cubic MnRuRhGe (F-43m) was studied in LDA, where its cell volume per atom equals 13.0 A^3/atom.
tetragonal Ti4VRh3 (I4/mmm) was studied in r²SCAN, where its cell volume per atom equals 14.6 A^3/atom.
Within r²SCAN, cubic Y2Bi2O7 (Fd-3m) is found to have a real part of the dielectric function at 633 nm of 6.2 and an ε″(633 nm) of 0.41.
alpha-CoV2O6 (C2/m) (300 K) was studied in r2SCAN+U, where its κ_L equals 4.7 W/(m K), its monoisotopic lattice thermal conductivity equals 4.7 W/(m K), its lattice thermal conductivity at a crystallite size of 100 nm equals 3.9 W/(m K), its phonon thermal diffusivity equals 1.7 mm²/s, its volumetric heat capacity at constant volume equals 2.70 MJ/(m³ K) and its specific-heat-weighted anharmonic phonon linewidth in percent of frequency equals 3.5.
Within WC, rhombohedral Cs3Li3Sb2 (R-3m) is found to have a lowest ω_opt(Γ) (< 0 if imaginary) of 36.04 cm-1.
Within r2SCAN+rVV10, dehydroxylated pyrophyllite (Al2Si4O11) (P-1) is found to have a pressure dependence ∂ν_i/∂P of the highest-frequency vibration of 0.2 cm-1/GPa, a mode Grüneisen parameter γ(ω_max) of 0.01, a lowest mode gamma of vibrations at 50 cm-1 or higher of -4.8 and a K of 43 GPa.
Within PBEsol+U, monoclinic Ho5Re2O12 (C2/m) is found to have a static k value of 17.1.
tetragonal Li6CrBr8 (I4/mmm) was studied in r2SCAN+SOC, where its magnetocrystalline anisotropy constant equals 0.070 MJ/m³, its MAE equals 0.14 meV per magnetic atom and its spin magnetization equals 0.14 T.
Within r²SCAN, the tetragonal Y4In2O(1 0 3) surface (I4/mmm) (top layer half a layer of Y, then In) is found to have a workfunction of 2.67 eV.
rhombohedral Li(O2)4 (R-3m) was studied in r2SCAN+rVV10, where its Li root mean square displacement (1D RMSD) at 0 K equals 0.097 Å and its O root mean square displacement (1D RMSD) at 0 K equals 0.081 Å.
Within r2SCAN+rVV10, EuIBr (Pnma) is found to have a Eu root mean square displacement (1D RMSD) at 0 K of 0.042 Å, an I root mean square displacement (1D RMSD) at 0 K of 0.044 Å and a Br root mean square displacement (1D RMSD) at 0 K of 0.047 Å.
trigonal MnVAsO6 (P-31c) was studied in r2SCAN+U, where its effective mass of conduction electrons within the a–b plane equals 0.78 mₑ and its c-axis electron effective mass equals 6.8 mₑ.
42.9Nb2O5–47.1HfO2–10TeO2 glass (mol%) was studied in r2SCAN+rVV10 (remark: a learned potential made the glass), where its high-frequency dielectric constant equals 4.53 and its ε_s equals 22.2.
Within MACE-MPA-0 (machine-learned potential), orthorhombic Co5Al6 (Immm) is found to have a θ_D^el of 604.5 K.
monoclinic FeNi4Ir2 (C2/m) was studied in r²SCAN, where its saturation magnetisation μ_0M_s equals 1.01 T and its P(E_F) equals -38 %.
Within r2SCAN+rVV10, the SmRh(110)/BAs(110) interface (remark: this method failed a lab check: work of separation) is found to have a work per unit area to separate the interface into two free surfaces of 2.37 J/m^2.
Within r2SCAN+rVV10, 74.2HfO2–13.8Ta2O5–11.9Al2O3 glass (mol%) (remark: a learned potential made the glass) is found to have a mean Born effective charge of aluminum of 3.05 e, a mean Born effective charge of hafnium of 5.02 e, a mean Born effective charge of oxygen of -2.39 e and a mean Born effective charge of tantalum of 5.81 e.
As measured, CaSO4 (Cmcm) has a formation enthalpy of -1432.7 kJ/mol (anhydrous, 298 K). Within r²SCAN, anhydrite II (CaSO4) is found to have a formation energy of -2.39 eV/atom.
Within r²SCAN, orthorhombic CaLa5Sn3 (Pnma) is found to have a site magnetic moment (max.) of 0.46 μ_B, a saturation magnetisation μ_0M_s of 0.18 T, an absolute value of the spin polarization at E_F of 89 % and an energy gain of the FM state over the most stable alternative spin configuration of 11 meV per magnetic atom.
monoclinic Au5Ge2Te7 (C2) was studied in r2SCAN+rVV10, where its electric field gradient (EFG) V_zz at germanium nuclei equals 3.68 ×10²¹ V/m², its Ge quadrupolar asymmetry parameter η_Q equals 0.28, its magnitude of e²qQ/h at the Ge site equals 17.4 MHz and its highest Ge NQR frequency equals 2.89 MHz.
Within r²SCAN, tetragonal ScCoIn5 (P4/mmm) is found to have an incompressibility of 81 GPa.
N-type carriers in tetragonal Be2SnSiAs4 (I-4) was studied in r2SCAN+SOC (remark: The undoped crystal's own electrons and holes change the coefficient by 10 μV/K or more up to 10¹⁸ per cm³ at 900 K, and the second set's often at heavier doping and lower temperature too. Those values hang on the gap, and on giving electrons and holes the same relaxation time. r2SCAN usually makes a gap too narrow. HSE06 gives these bands a gap of 1.20 eV), where its Seebeck coefficient S at T = 300 K and doping concentration 1e+18 cm⁻³ equals -356 μV/K, its Seebeck coefficient S at T = 300 K and doping concentration 1e+19 cm⁻³ equals -172 μV/K and its Seebeck coefficient S at T = 300 K and doping concentration 1e+20 cm⁻³ equals -59 μV/K.
Within r2SCAN with HSE06 band edges, Zn vacancy in LiNbO3-type ZnSnO3 (R3c) (in the growth that favours it most) (remark: further charges may be stable) is found to have a formation energy E_f of the defect with charge -2 for a Fermi level at the top of the valence band of 6.85 eV.
Within r2SCAN+rVV10, monoclinic Sr2RhAs (P21/m) is found to have a Sr 4d PDOS at E_F (states/eV/Sr atom) of 0.067, a Rh 4d PDOS at E_F (states/eV/Rh atom) of 0.10, an As 4s PDOS at E_F (states/eV/As atom) of 0.004 and an As 4p PDOS at E_F (states/eV/As atom) of 0.082.
Within r²SCAN, NbVGa (Imma) is found to have a 4d orbital population per Nb atom (occupied states) of 4.2, a Nb 4d-band center vs. E_F (occupied states) of -1.79 eV, a 3d orbital population per V atom (occupied states) of 3.9, a V 3d-band center vs. E_F (occupied states) of -1.51 eV, a 4s orbital population per Ga atom (occupied states) of 1.0 and a Ga 4s-band center vs. E_F (occupied states) of -7.26 eV.
In the lab, SiC (phase not stated) shows a defect level above the valence band of 0.42 eV (for Be, Hall mobility, acceptor, one of two levels of double acceptor, simplified analysis, Hall measurements). Within r2SCAN with HSE06 band edges, Be on Si's site in 3C-SiC (F-43m) (remark: further charges may be stable) is found to have a (2−/−) charge transition level above the VBM of 1.44 eV and a (2−/−) charge transition level below the CBM of 0.79 eV.
Within r2SCAN+rVV10, Sr5Sb3 (P63/mcm) is found to have a pressure dependence ∂ν_i/∂P of the highest-frequency vibration of 5.5 cm-1/GPa, a mode Grüneisen parameter γ(ω_max) of 1.10, a lowest mode gamma of vibrations at 50 cm-1 or higher of 0.1 and a K of 32 GPa.
Within r2SCAN+rVV10, monoclinic K2CeYTe4 (P2/m) is found to have an electric field gradient (EFG) V_zz at yttrium nuclei of 0.52 ×10²¹ V/m² and an Y quadrupolar asymmetry parameter η_Q of 0.36.
Within HSE06, Al-site Mg (Mg_Al) in Hf12.5Al25O62.5 glass (remark: this method missed its lab check; a learned potential made the glass) is found to have a standard deviation of the vertical 0 → -1 trap level above the valence band edge, taken over sites of 0.33 eV.
RhF3 (R-3c) (at 600 K) was studied in r²SCAN, where its κ_L equals 11 W/(m K), its monoisotopic lattice thermal conductivity equals 11 W/(m K), its lattice thermal conductivity at a crystallite size of 100 nm equals 8.5 W/(m K), its phonon thermal diffusivity equals 3.4 mm²/s, its volumetric heat capacity at constant volume equals 3.32 MJ/(m³ K) and its specific-heat-weighted anharmonic phonon linewidth in percent of frequency equals 4.1.
Within r²SCAN, tetragonal VZnAl2 (P4/mmm) is found to have a formation energy of -0.22 eV/atom.
tetragonal Ga2TeSe2 (I41md) was studied in r2SCAN+rVV10, where its VB1–VB2 splitting equals 0.00 eV.